First-principles data

Formula, Symmetry, System, Method, Remark, Result
LiCoC₄O₄, #215, -, DFT-r2SCAN, -, mean phonon frequency (Li) 390 cm-1; mean phonon frequency (Co) 319 cm-1; mean phonon frequency (C) 732 cm-1; mean phonon frequency (O) 433 cm-1
Li₄InAsO₆, #5, Mo_As defect, r²SCAN with HSE06 band edges, further charges may be stable, zero phonon line (hole capture at charge 0) 2.89 eV; relaxation energy (hole capture at charge 0) 1.07 eV; mean phonon energy (hole capture at charge 0) 76 meV; lower bound on the Huang Rhys factor (hole capture at charge 0) 14.2; classical barrier to nonradiative capture (hole capture at charge 0) 0.77 eV; emission peak if radiative (hole capture at charge 0) 1.82 eV
grossular (Ca₃Al₂Si₃O₁₂), -, "Li_Ca defect, at the defect's most favorable μ limit", r²SCAN with HSE06 band edges, further charges may be stable, formation energy with Fermi level at valence band top (charge 0) 1.70 eV; formation energy with Fermi level at valence band top (charge -1) 3.46 eV
Pt₃Pb/O-terminated diamond(001) Schottky contact, -, -, r²SCAN with HSE06 band edges, this method failed its lab check, electron barrier 1.58 eV; hole barrier 3.72 eV
Ba₂GeAs₂P₂, #24, "temperature: 600, bands: hse06, carriers: electrons, doping: 19", "AMSET without the carriers' screening of phonons (r²SCAN's bands fitted to HSE06's, with spin-orbit coupling)", -, mobility of electrons at 600 K by AMSET 6 cm²/(V s); mobility of electrons at 600 K by AMSET along the second-best axis 5 cm²/(V s); share of polar phonons in the pure crystal's scattering of electrons at 600 K 96 %; rate at which polar phonons scatter electrons in the pure crystal at 600 K 250.5 per ps; mobility with 10¹⁹ electrons per cm³ at 600 K by AMSET 6 cm²/(V s); conductivity with 10¹⁹ electrons per cm³ at 600 K by AMSET 9 S/cm
Im-3m Na(100) on P63mc InN(11-20), -, -, r²SCAN+rVV10, this method failed a lab check: work of separation, work of separation 1.18 J/m²
Sr₂(CN₂)Br₂, #12, -, DFT-r2SCAN, -, hole mass (at 12° from a) 0.90 m_e; hole mass (along b) 4.1 m_e; hole mass (at 12° from the normal to the ab plane) 8.0 m_e
NdCo₂Ge₂, #139, -, DFT-r2SCAN, -, colour CIELAB (L*) 72; colour CIELAB (a*) -2; colour CIELAB (b*) 4; colour CIELAB (C*) 4
Ag2TaSe4, P-42m, -, r²SCAN+rVV10, -, calculated band gap with spin-orbit coupling 0.00 eV
Cs₂USBr₅, #107, -, r²SCAN+U, -, energy above hull 65 meV/atom; density 4.57 g/cm³
Sc₂Rh₃Al, #65, -, DFT-r2SCAN, -, wavelength (dip in reflectance) 410 nm; reflectance (dip in reflectance) 33 %
cation-ordered rock-salt Li₃NbO₄(100)/monoclinic Ga₂O₃(100) interface, -, -, r²SCAN+rVV10 with HSE06 band edges, -, valence offset (film less substrate) -0.189 eV; conduction offset (film less substrate) 1.13 eV
Sr2Bi2O7, Imma, "F on O's site, site 8h at 0 0.09 0.27, in equilibrium with the phases into which the crystal would decompose", r²SCAN with HSE06 band edges, further charges may be stable, formation energy with Fermi level in mid gap -0.54 eV
ordered Sb₂Se₀.₇₅S₂.₂₅, #2, -, DFT-HSE06, -, "undoped conductivity over relaxation time (best conducting, 900 K) 0.00091 ×10¹⁸ per Ω m s; undoped conductivity over relaxation time (second, 900 K) 0.00024 ×10¹⁸ per Ω m s; undoped conductivity over relaxation time (third, 900 K) 5e-05 ×10¹⁸ per Ω m s"
Co₂AlGe₂, #164, "+2% (0001) biaxial strain, out-of-plane dimension fixed", DFT-PBEsol, -, "density of states within about 0.2 eV of the Fermi level 0.377 states/eV per atom; energy relative to the unstrained cell 10.16 meV/atom; mean in-plane stress, positive in tension 5.772 GPa"
LaYZn₄Ga₄, #65, -, SOGGA11, -, volume 20 Å³/atom
MgIn₄Sn, #187, -, DFT-r2SCAN, -, mean interband ε2 from 800 to 2500 nm 79
Zr5Mo2, I4/mmm, -, PET-OMAD-S (machine-learned potential), -, elastic constant C44 19.64 GPa; Poisson's ratio (Hill average) 0.404; longitudinal speed of sound in a polycrystal 4.032 km/s; transverse speed of sound in a polycrystal 1.618 km/s; elastic Debye temperature 201.8 K
C₁₄H₁₉NO₅, #1, -, r²SCAN+rVV10, -, nearest neighbours (H–O) 1.01 Å; nearest neighbours (C–H) 1.08 Å; nearest neighbours (C–O) 1.21 Å; nearest neighbours (C–C) 1.36 Å; nearest neighbours (C–N) 1.36 Å
Al₃OF₇, #5, -, DFT-r2SCAN, -, bulk modulus 122 GPa
SrCu2GeSe4, Ama2, -, r²SCAN+SOC, "The undoped crystal's own electrons and holes change the coefficient by 10 μV/K or more up to 10¹⁹ per cm³ at 900 K, and the second set's often at heavier doping and lower temperature too. Those values hang on the gap, and on giving electrons and holes the same relaxation time. r2SCAN usually makes a gap too narrow. HSE06 gives these bands a gap of 1.70 eV", undoped Seebeck coefficient with scattering by density of states (600 K) -510 μV/K; undoped Seebeck coefficient with scattering by density of states (900 K) -357 μV/K
Fe₅Ga₃Si₂, #63, -, DFT-r2SCAN, -, magnetic moment 0.0 μB/atom
NaCdI₃, #148, -, DFT-PBEsol, -, formation energy -1.0 eV/atom
trigonal SnSe₂(0001) on top of orthorhombic BaI₂(001), -, -, r²SCAN+rVV10, -, work of separation 0.239 J/m²; shortest distance across 3.50 Å; interface dipole 0.00510 eV